Crystal & Symmetry & Case & Theory & Remark & Result \\
\hline
CaCuF6 & C2/m & - & r2SCAN & elastically unstable & single-crystal elastic constant C46 -22.6 GPa \\
hexagonal BaSr$_{2}$In$_{6}$O$_{12}$ & P$\bar{6}$, hexagonal & - & r2SCAN & without LO-TO splitting & highest-frequency Γ mode without LO–TO splitting 590 cm-1 \\
tetragonal Cu$_{2}$CoGa & P4/mmm, tetragonal & - & r2SCAN & metallic, and in good metals electrons carry most of the heat & bulk-to-shear modulus ratio 2.57; longitudinal wave speed c$_{L}$ 5.21 km s⁻¹; transverse elastic wave velocity v$_{t}$ 2.63 km s⁻¹; average elastic wave velocity v$_{m}$ 2.95 km s⁻¹; Debye temperature 384 K; κ$_{L}$,min 1.1 W/m·K \\
monoclinic Ba$_{2}$CuMgCr$_{2}$F$_{14}$ & C2/c, monoclinic & - & r2SCAN+U & - & μ_0M_s 0.22 T \\
cubic ZrPtSn & F$\bar{4}$3m, cubic & - & r2SCAN & without LO-TO splitting & highest-frequency Γ mode without LO–TO splitting 191 cm-1 \\
R3m MoS2(0001) on P63/mmc BN(0001) & - & - & r2SCAN+rVV10 & - & interfacial work of separation 0.34 J/m2; minimum atom–atom distance between film and substrate 3.37 Å; interface dipole 0.24 eV \\
TaNi2Ru & P4/mmm & - & r2SCAN & - & average volume per atom 13 Å^3/atom \\
non-crystalline AlO (atomic ratio Al:O = 40:60) & - & holes trapped by the film itself & HSE06 & this method missed its lab check; a learned potential made the glass & std. dev. over sites, vertical level vs. VBM, +2 → +1 0.41 eV; std. dev. over sites, vertical level vs. VBM, +1 → 0 0.44 eV \\
tetragonal BaCuSeF & P4/nmm, tetragonal & bromine-on-selenium substitution (BrSe), in the growth that favours it most & r2SCAN with HSE06 band edges & - & formation energy at the VBM for charge state +1 0.50 eV; formation energy at the VBM for charge state 0 2.95 eV; formation energy at the VBM for charge state -1 4.52 eV \\
monoclinic Rb$_{2}$SbB$_{3}$O$_{8}$ & P2$_{1}$/c, monoclinic & - & r2SCAN & - & convex hull distance ΔE$_{hull}$ 0.0 meV per atom; cohesive energy 5.54 eV per atom; mass density 4.01 g/cm3; spin-orbit-corrected formation energy per atom -2.299 eV per atom \\
P63/mmc WS2(0001) on I-42m Cu2WS4(001) & - & - & r2SCAN+rVV10 & - & interfacial work of separation 0.29 J/m2; minimum atom–atom distance between film and substrate 3.42 Å; interface dipole 0.02 eV \\
Sr5TeSe4 & I4/m & (110) surface, ending in SrTe over SrSe and, on the other side, ending in SrSe over SrSe and SrSe & r2SCAN+rVV10 & - & surface energy averaged over both terminations 0.69 J/m2; directionally averaged mean tensile surface stress f 0.5 N/m \\
orthorhombic Sc$_{2}$NiPt$_{2}$ & Immm, orthorhombic & - & r2SCAN & - & worst-axis ρ$_{0λ}$ 17.3 ×10⁻¹⁶ Ω m²; current spin polarisation P 4 % \\
tetragonal Hg$_{2}$AuInS$_{4}$ & I$\bar{4}$2m, tetragonal & - & r2SCAN+rVV10 & - & average atomic basin volume of mercury from Bader analysis 24.9 Å^3; average atomic basin volume of gold from Bader analysis 25.8 Å^3; average atomic basin volume of indium from Bader analysis 19.2 Å^3; average atomic basin volume of sulfur from Bader analysis 25.8 Å^3 \\
tetragonal Pd$_{3}$PtAu$_{12}$ & P4/mmm, tetragonal & - & r2SCAN & - & average atomic basin volume of palladium from Bader analysis 15.3 Å^3; average atomic basin volume of platinum from Bader analysis 17.3 Å^3; average atomic basin volume of gold from Bader analysis 17.2 Å^3 \\
cubic CdSe(110) on Lu$_{2}$O$_{3}$(110) & - & - & r2SCAN+rVV10 with HSE06 band edges & - & hole barrier from CdSe into Lu$_{2}$O$_{3}$ 1.66 eV; electron barrier from Lu$_{2}$O$_{3}$ into CdSe -2.66 eV \\
orthorhombic FrAgPuSe$_{3}$ & Cmcm, orthorhombic & - & r2SCAN+rVV10 & - & formation enthalpy -1.3 eV per atom \\
a-Nb$_{0.9}$Mg$_{0.1}$O$_{1.43}$N$_{0.61}$ in contact with GaN & - & - & r2SCAN with hybrid band edges & a learned potential made the glass; this method failed a lab check: barrier for electrons & ΔE$_{c}$ (Nb$_{0.9}$Mg$_{0.1}$O$_{1.43}$N$_{0.61}$ relative to GaN) 0.121 eV \\
tetragonal BaZrSe$_{3}$ & I4/mcm, tetragonal & - & PET-MAD-S 1.6 (machine-learned potential) & - & average volume per atom 28 Å^3/atom \\
orthorhombic Li$_{3}$Sc$_{3}$Ag$_{3}$Al$_{2}$Ga & Imm2, orthorhombic & -1% biaxial strain in the (001) plane & r2SCAN & - & frequency of the lowest Γ-point optical mode (negative values denote imaginary frequencies) 77.32 cm-1 \\
rhombohedral CdAl$_{4}$As$_{4}$Te & R3m, rhombohedral & - & PET-OMAD-S (machine-learned potential) & - & frequency of the lowest Γ-point optical mode (negative values denote imaginary frequencies) 27.36 cm-1 \\
tetragonal Co$_{2}$AlCu & P4mm, tetragonal & - & HSE06 & - & magnetization M 0.9 μ_B/atom \\
trigonal Cd$_{2}$Te$_{3}$Br$_{4}$ & P$\bar{3}$m1, trigonal & - & r2SCAN+D4 & - & mass density 5.43 g/cm3; energy above the convex hull of competing phases 46 meV per atom \\
rhombohedral Ba$_{2}$PdGa & R3m, rhombohedral & - & optB86b-vdW & - & mass density 5.09 g/cm3; energy above the convex hull of competing phases 10 meV per atom; DOS at the Fermi level 1.10 per eV per atom \\